{"compound": "SrTi2O5", "space_group": "Cmcm", "method": "DFT-r2SCAN", "highest phonon frequency ω_max [cm^-1]": 757, "highest longitudinal-optic mode frequency at the Brillouin zone centre [cm^-1]": 757, "first moment of the normalized phonon density of states [cm^-1]": 353, "Debye temp. (from avg. phonon frequency) [K]": 677, "largest phonon band gap [cm^-1]": 0, "vibrational zero-point energy [meV atom⁻¹]": 65.6}
{"compound": "C7H6N4Zn", "space_group": "C2/c", "method": "r2SCAN+rVV10", "highest phonon frequency ω_max [cm^-1]": 3215, "first moment of the normalized phonon density of states [cm^-1]": 1061, "Debye temp. (from avg. phonon frequency) [K]": 2035, "largest phonon band gap [cm^-1]": 1437, "vibrational zero-point energy [meV atom⁻¹]": 197.3, "isochoric specific heat capacity (298 K) [J/(g K)]": 0.804}
{"compound": "HfZrS6", "space_group": "Pm", "method": "r2SCAN+rVV10", "highest phonon frequency ω_max [cm^-1]": 543, "highest longitudinal-optic mode frequency at the Brillouin zone centre [cm^-1]": 537, "first moment of the normalized phonon density of states [cm^-1]": 235, "Debye temp. (from avg. phonon frequency) [K]": 452, "largest phonon band gap [cm^-1]": 164, "vibrational zero-point energy [meV atom⁻¹]": 43.8}
{"compound": "LuCuO2", "space_group": "P6_3/mmc", "method": "DFT-r2SCAN", "highest phonon frequency ω_max [cm^-1]": 743, "first moment of the normalized phonon density of states [cm^-1]": 297, "Debye temp. (from avg. phonon frequency) [K]": 570, "largest phonon band gap [cm^-1]": 111, "vibrational zero-point energy [meV atom⁻¹]": 55.2, "isochoric specific heat capacity (298 K) [J/(g K)]": 0.300}
{"compound": "MgCd4Se5", "space_group": "I-4", "method": "r2SCAN+rVV10", "highest phonon frequency ω_max [cm^-1]": 297, "highest longitudinal-optic mode frequency at the Brillouin zone centre [cm^-1]": 297, "first moment of the normalized phonon density of states [cm^-1]": 138, "Debye temp. (from avg. phonon frequency) [K]": 264, "largest phonon band gap [cm^-1]": 82, "vibrational zero-point energy [meV atom⁻¹]": 25.6}
{"compound": "CsCl-type CsBr", "space_group": "Pm-3m", "method": "r2SCAN+rVV10", "highest phonon frequency ω_max [cm^-1]": 116, "highest longitudinal-optic mode frequency at the Brillouin zone centre [cm^-1]": 116, "first moment of the normalized phonon density of states [cm^-1]": 66, "Debye temp. (from avg. phonon frequency) [K]": 126, "largest phonon band gap [cm^-1]": 0, "vibrational zero-point energy [meV atom⁻¹]": 12.3, "measured": "zone-centre LO phonon = 112 cm⁻¹ (infrared reflectivity oscillator fit), Debye temperature = 136 K (from elastic constants)"}
{"compound": "Y3O2F5", "space_group": "Pnma", "method": "DFT-r2SCAN", "highest phonon frequency ω_max [cm^-1]": 626, "highest longitudinal-optic mode frequency at the Brillouin zone centre [cm^-1]": 626, "first moment of the normalized phonon density of states [cm^-1]": 287, "Debye temp. (from avg. phonon frequency) [K]": 551, "largest phonon band gap [cm^-1]": 7, "vibrational zero-point energy [meV atom⁻¹]": 53.4}
{"compound": "CsAlBP2O8(OH)", "space_group": "P2_1/c", "method": "DFT-r2SCAN", "highest phonon frequency ω_max [cm^-1]": 3806, "highest longitudinal-optic mode frequency at the Brillouin zone centre [cm^-1]": 3806, "first moment of the normalized phonon density of states [cm^-1]": 620, "Debye temp. (from avg. phonon frequency) [K]": 1189, "largest phonon band gap [cm^-1]": 2556, "vibrational zero-point energy [meV atom⁻¹]": 115.3}